First-principles data

Formula; Symmetry; Functional; Result
triclinic CaGe2O5; -; an optimally tuned hybrid with spin-orbit coupling; computed band gap E_g 5.67 eV
Al3Mg5CaK3P8; P1, No. 1; HSE06; computed band gap E_g 2.35 eV
GaAl4As5; I-4m2; PBEsol; low-frequency dielectric constant 12.3
AgCmTe2; P-42_1m, No. 113; r2SCAN+rVV10 shifted to the HSE06 gap; "refractive index perpendicular to the c axis at 589 nm 4.04; real part of the refractive index for E ∥ c at 589 nm 3.94"